Calculated properties

NbWS₄ in Pm, no. 6
functional: r²SCAN+rVV10
elastic stiffness C11: 223 GPa
elastic stiffness C12: 58.3 GPa
elastic stiffness C13: 8.8 GPa
elastic stiffness C22: 224 GPa
elastic stiffness C23: 8.5 GPa
elastic stiffness C33: 53.4 GPa

Ra₂CdPoO₆ in Fm-3m, no. 225
functional: r2SCAN
r²SCAN energy gap without spin-orbit interaction: 0.14 eV

Fr₂LiPuI₆ in Fm-3m, no. 225
functional: r²SCAN+rVV10
ΔE_hull: 0.0 meV/atom
ρ_calc: 5.60 g/cm^3
DFT+SOC formation energy: -1.548 eV/atom

BaCuAs in P-6m2, no. 187
functional: r²SCAN+SOC
remark: The undoped crystal's own electrons and holes change the coefficient by 10 μV/K or more up to 10¹⁸ per cm³ at 300 K, up to 10¹⁹ at 600 K and up to 10²⁰ at 900 K, and the second set's often at heavier doping and lower temperature too. Those values hang on the gap, and on giving electrons and holes the same relaxation time. r2SCAN usually makes a gap too narrow. HSE06 gives these bands a gap of 0.55 eV
undoped a-axis Seebeck coefficient at 300 K: 200 uV/K
undoped a-axis Seebeck coefficient at 600 K: 129 uV/K
undoped a-axis Seebeck coefficient at 900 K: 107 uV/K
undoped c-axis Seebeck coefficient at 300 K: -41 uV/K
undoped c-axis Seebeck coefficient at 600 K: -73 uV/K
undoped c-axis Seebeck coefficient at 900 K: -102 uV/K